DFT results

HSE06 predicts that trigonal InB5Sb6 (P3m1) has a computed band-gap energy of 0.00 eV.
r²SCAN gives rhombohedral MgNi4Al3 (R-3m) a partial DOS of Ni 3d states at E_F per eV and Ni atom of 0.54 and a partial DOS of Al 3p states at E_F per eV and Al atom of 0.29.
r²SCAN predicts that rhombohedral Ta7W (R-3m) has an average Bader volume per Ta atom of 17.4 Å^3 and an average Bader volume per W atom of 19.9 Å^3.
r²SCAN gives trigonal Eu2H3Cl (P-3m1) ((0001) biaxial strain, ε = +0.8%) an atomic volume of 15.9 Å^3/atom.
r²SCAN predicts that CuGaAl (F-43m) (remark: metallic, and in good metals electrons carry most of the heat) has an electronic part of the thermal conductivity at room temperature derived from the electrical resistivity via the W–F law of 150 W/mK, a B/G ratio of 1.97, a P-wave velocity V_P of 5.57 km/s, a transverse speed of sound of 3.06 km/s, a mean sound speed of 3.42 km/s, a Debye temperature θ_D of 407 K and a κ_min of 1.0 W/mK.
r²SCAN predicts that monoclinic Nd2(HPO3)3·H2O (P21/c) has a K_0 of 56 GPa.
r²SCAN predicts that a (02-21)-oriented surface of rhombohedral CrGa (R-3m) (top layer Cr, then Ga and, on the other side, top layer Ga, then 2 Cr) has a mean E_surf of 1.46 J/m2 and an average isotropic surface stress (positive = tensile) of 0.9 N/m.
r²SCAN predicts that monoclinic TiSi2O6 (C2/c) (absolute temperature 300 K) has a κ_L ∥ a (within one 100 nm grain) of 5.6 W/mK, a b-axis κ_ph within one 100 nm crystallite of 5.8 W/mK and a lattice thermal conductivity κ_L of an individual 100 nm crystallite along the c axis of 10 W/mK.
r²SCAN+rVV10 gives monoclinic CeZrSe4 (C2/m) an in-plane electron effective mass of 10 m_e, an electron DOS mass m_de of 8.2 m_e, an effective density of states for electrons at room temperature of 5.9e+20 cm⁻³, a ΔE to next CB of 0.07 eV, a m_h* of 1.4 m_e and an effective mass of holes within the layers of 2.3 m_e.
r²SCAN gives trigonal BaPdPtO6 (P312) a Néel transition temperature of 126 K, a magnetic transition temperature (MFA) of 156 K, a T_CW of 58 K, a spin-wave bandwidth of 54 meV and a fastest spin-wave speed of 13 km/s.
HSE06 gives the point defect H(i) in orthorhombic magnesium diselenite (MgSe2O5) (Pbcn) a (+/-) CTL above the VBM of 2.77 eV and a (+/-) CTL below the CBM of 1.62 eV.
r²SCAN+U gives NiPdGaF6 (C2/c) a centroid of the Ni-projected phonon DOS of 232 cm^-1, a centroid of the Pd-projected phonon DOS of 104 cm^-1, a centroid of the Ga-projected phonon DOS of 252 cm^-1 and a centroid of the F-projected phonon DOS of 312 cm^-1.
HSE06 gives Ca3N2 (R-3c) a computed smallest valence-to-conduction band separation at the same k-point of 1.83 eV. As measured, Ca3N2 (α, anti-bixbyite, Ia-3) has a band gap of 1.55 eV.
r²SCAN shifted to the HSE06 gap gives orthorhombic SrYAgS3 (Cmcm) an optical absorption edge at 1 μm⁻¹ (direct transitions only) of 3.03 eV, a computed onset energy in excess of the band gap E_g of 0.36 eV, an optical absorption edge at 10 μm⁻¹ (direct transitions only) of 3.92 eV, a direct optical absorption coefficient α at λ = 589 nm of 0.00 per μm and a theoretical maximum power conversion efficiency of a 0.5 μm thick solar cell from direct absorption of 3.8 %.
r²SCAN+rVV10 predicts that monoclinic C6H6CaCl2N2O (Pc) has a m_h* (12° from c) of 5.2 m_e and a m_h at 12° to the (100) plane normal of 15 m_e.
r²SCAN predicts that tetragonal Cu7Be6 (P4/m) has a net magnetization of 0.00 μB/atom.
r²SCAN predicts that K2(HF)4(HF2)F (P21/c) has a 44 component of the elastic stiffness tensor in Voigt notation of 9.7 GPa, a 55 component of the elastic stiffness tensor in Voigt notation of 9.2 GPa, a 66 component of the elastic stiffness tensor in Voigt notation of 8.8 GPa, a 15 component of the elastic stiffness tensor in Voigt notation of 0.0 GPa, a 25 component of the elastic stiffness tensor in Voigt notation of 0.2 GPa and a 35 component of the elastic stiffness tensor in Voigt notation of -0.4 GPa.
r²SCAN gives monoclinic Sc4Ag3In2 (C2/m) a reflectance at 450 nm of 47 %, a reflectance at 550 nm of 51 %, a reflectance at 633 nm of 52 % and a reflectance at 650 nm of 52 %.
r²SCAN gives monoclinic K2Cr2GeS6 (C2/m) an energy above hull (E_hull) of 44 meV/atom, a cohesive energy (E_coh) of 3.80 eV/atom and a density of 3.08 g/cm3.
r²SCAN gives tetragonal Ca2ScRh4As3 (P-4m2) an ω_p of 2.66 eV, a √⟨v_F²⟩ of 3.33 ×10⁵ m/s, a ρ·λ of 24.4 ×10⁻¹⁶ Ω m², a ħω_p,min of 2.53 eV, a plasma frequency along the direction where it is highest of 2.91 eV and a figure of merit ρλ along the optimal transport axis of 22.1 ×10⁻¹⁶ Ω m².
r²SCAN+rVV10 gives orthorhombic Rb4P3 (Cmcm) a formation enthalpy of -0.50 eV/atom.
r²SCAN predicts that Ba2Ni3CuSi2 (P3m1) has an average Ba Bader charge of 1.17 e, an average Ni Bader charge of -0.50 e, an average Cu Bader charge of -0.33 e and an average Si Bader charge of -0.25 e.
HSE06 predicts that trigonal Cd5HgS4Se2 (P3m1) has a computed band-gap energy of 1.39 eV.
r²SCAN gives hexagonal CaRuB (P-6m2) a Ru quadrupolar coupling constant C_Q (absolute value) of 69.2 MHz, a position of the highest-frequency peak in the ruthenium NQR spectrum of 20.8 MHz, a principal EFG component V_zz at the B site of 1.64 ×10²¹ V/m², a quadrupole asymmetry parameter for boron of 0.00, a B quadrupolar coupling constant C_Q (absolute value) of 1.61 MHz and a position of the highest-frequency peak in the boron NQR spectrum of 0.804 MHz.